Computed values

## Sr2CN2F2 [P-3m1], uniaxially strained by +0.5% along [1-100]
hybrid DFT (HSE06) results
theoretical electronic band gap: 5.0 eV